Task: estimate the r2SCAN result for CeCuGeH (P-3m1, No. 164).
Answer: E_above_hull 6 meV atom⁻¹, crystal binding energy relative to isolated atoms 4.15 eV/atom, total density of states (TDOS) at EF 0.64 per eV per atom, band value of the electronic specific heat coefficient 6.04 mJ/(mol K²) and mass density 7.30 g/cc

Q: What does r2SCAN give for LaYMgAg (F-43m)?
A: The E_above_hull is 94 meV atom⁻¹, the crystal binding energy relative to isolated atoms is 3.29 eV/atom, the total density of states (TDOS) at EF is 1.03 per eV per atom, the band value of the electronic specific heat coefficient is 9.68 mJ/(mol K²) and the mass density is 5.39 g/cc.

Q: What does r2SCAN give for Mg6PdPt2 (P-3m1, No. 164)?
A: The E_above_hull is 59 meV atom⁻¹, the crystal binding energy relative to isolated atoms is 3.48 eV/atom, the total density of states (TDOS) at EF is 0.34 per eV per atom, the band value of the electronic specific heat coefficient is 7.20 mJ/(mol K²), the mass density is 6.92 g/cc and the formation energy per atom including spin-orbit coupling is -0.605 eV/atom.

Task: estimate the r2SCAN result for NdZnSn (P6_3/mmc, No. 194) (remark: 4f levels left out).
Answer: E_above_hull 0.0 meV atom⁻¹, total density of states (TDOS) at EF 0.18 per eV per atom, band value of the electronic specific heat coefficient 1.26 mJ/(mol K²), mass density 7.33 g/cc and formation energy per atom including spin-orbit coupling -0.739 eV/atom

Q: What does r2SCAN give for LaY2Ga6 (P6/mmm, No. 191)?
A: The E_above_hull is 11 meV atom⁻¹, the crystal binding energy relative to isolated atoms is 4.02 eV/atom, the total density of states (TDOS) at EF is 0.39 per eV per atom, the band value of the electronic specific heat coefficient is 8.19 mJ/(mol K²) and the mass density is 6.20 g/cc.

Q: What does r²SCAN+rVV10 give for Hf4Bi3S (Pmmn, No. 59)?
A: The E_above_hull is 83 meV atom⁻¹, the crystal binding energy relative to isolated atoms is 5.25 eV/atom, the total density of states (TDOS) at EF is 0.39 per eV per atom, the band value of the electronic specific heat coefficient is 7.28 mJ/(mol K²), the mass density is 11.24 g/cc and the formation energy per atom including spin-orbit coupling is -0.569 eV/atom.

Q: What does r²SCAN+rVV10 give for YInTe2 (R-3m, No. 166)?
A: The E_above_hull is 19 meV atom⁻¹, the crystal binding energy relative to isolated atoms is 4.14 eV/atom, the total density of states (TDOS) at EF is 0.016 per eV per atom, the band value of the electronic specific heat coefficient is 0.16 mJ/(mol K²), the mass density is 5.73 g/cc and the formation energy per atom including spin-orbit coupling is -1.133 eV/atom.

Q: What does r2SCAN give for CaLa2GaO (P4/mmm)?
A: The E_above_hull is 74 meV atom⁻¹, the crystal binding energy relative to isolated atoms is 4.64 eV/atom, the total density of states (TDOS) at EF is 0.47 per eV per atom, the band value of the electronic specific heat coefficient is 5.55 mJ/(mol K²) and the mass density is 5.57 g/cc.

Task: estimate the r2SCAN result for BaCa3Mg4 (P4/mmm, No. 123).
Answer: E_above_hull 49 meV atom⁻¹, crystal binding energy relative to isolated atoms 1.94 eV/atom, total density of states (TDOS) at EF 0.86 per eV per atom, band value of the electronic specific heat coefficient 16.16 mJ/(mol K²) and mass density 2.17 g/cc

Q: What does r2SCAN give for Y4Ru3Au (P4/mmm)?
A: The E_above_hull is 5 meV atom⁻¹, the crystal binding energy relative to isolated atoms is 5.34 eV/atom, the total density of states (TDOS) at EF is 0.42 per eV per atom, the band value of the electronic specific heat coefficient is 7.92 mJ/(mol K²), the mass density is 8.72 g/cc and the formation energy per atom including spin-orbit coupling is -0.497 eV/atom.

Q: What does r²SCAN+rVV10 give for Pb6S5 (C2/m)?
A: The E_above_hull is 100 meV atom⁻¹, the crystal binding energy relative to isolated atoms is 3.60 eV/atom, the total density of states (TDOS) at EF is 0.05 per eV per atom, the band value of the electronic specific heat coefficient is 1.3 mJ/(mol K²), the mass density is 7.78 g/cc and the formation energy per atom including spin-orbit coupling is -0.410 eV/atom.

Task: estimate the r²SCAN+rVV10 result for Sr2Ni (Pnma).
Answer: E_above_hull 34 meV atom⁻¹, crystal binding energy relative to isolated atoms 2.91 eV/atom, total density of states (TDOS) at EF 0.60 per eV per atom, band value of the electronic specific heat coefficient 4.23 mJ/(mol K²) and mass density 3.57 g/cc